Computed values

Ta4MnS8 (space group P63/mmc) | DFT-r2SCAN | cell volume (26 atoms) 485.4 Å³ | volume per atom 18.67 Å³
Mg2Zn4S5Te (space group P3) | PET-MAD-S 1.6 (machine-learned potential) | cell volume 263.6 Å³ | number of atoms in the cell 12 | volume per atom 21.96 Å³
chalcopyrite AlAgS2 | DFT-PBEsol | cell volume (16 atoms) 330.9 Å³ | volume per atom 20.68 Å³
W2VSe6 (space group P-31m) | DFT (LDA) | cell volume (9 atoms) 173.0 Å³
ZrHf2N (space group C2) | HSE12s | cell volume (16 atoms) 283.2 Å³
InCu7O4 (space group C2/m) | MACE-MPA-0 (machine-learned potential) | cell volume (Z = 2) 346.6 Å³
LuHTe (space group Pnma) | r2SCAN+rVV10 | cell volume (Z = 4) 264.4 Å³
Ta4Li3NaO12 (space group R32) | SevenNet-0 (machine-learned potential) | cell volume (hexagonal axes, 60 atoms) 675.2 Å³
V3Ti4 (space group P21/m) | DFT-r2SCAN | cell volume 227.1 Å³ | number of formula units Z 2
TaSbO5 (space group I4mm) | PET-OMat-S+D3(BJ) (machine-learned potential) | cell volume 261.5 Å³ | number of atoms in the cell 14 | volume per atom 18.68 Å³
ZnMg5N4 (space group Pmmn) | DFT-r2SCAN | cell volume 242.8 Å³ | number of formula units Z 2
C10H10Cl4CuN2S (space group P-1) | r2SCAN+rVV10 | cell volume 685.4 Å³ | number of formula units Z 2
Ru2B (space group P-3m1) | DFT-r2SCAN | cell volume (3 atoms) 34.38 Å³
cubic Laves phase Co2Zr | TM | cell volume (Z = 8) 318.4 Å³
Sn2Zr (space group P6422) | DFT-r2SCAN | cell volume (Z = 3) 204.9 Å³
tellurantimony (Sb2Te3) | DFT (LDA) | cell volume (hexagonal axes) 470.1 Å³ | number of formula units Z 3
Bi (space group I41/amd) | PET-OMAD-S (machine-learned potential) | cell volume (4 atoms) 129.3 Å³
TaCoNaO4 (space group P21/c) | r2SCAN+U | cell volume (56 atoms) 626.1 Å³
Zn7Cd3Cl16 (space group Pm) | r2SCAN+rVV10 | cell volume 628.4 Å³ | number of formula units Z 1 | volume per atom 24.17 Å³
GaAl4Sb2As3 (space group I-4m2) | MACE-MPA-0 (machine-learned potential) | cell volume (20 atoms) 513.2 Å³
ReMoSe2Te2 (space group P3m1) | rev-vdW-DF2 | cell volume 135.2 Å³ | number of formula units Z 1
C21N (space group P-1) | r2SCAN+rVV10 | cell volume 380.2 Å³ | number of formula units Z 2
Mg3Zr12N16 (space group Im-3m) | DFT-r2SCAN | cell volume (62 atoms) 742.1 Å³
Au4RbCs3 (space group P63/mmc) | DFT-r2SCAN | cell volume 929.0 Å³ | number of formula units Z 2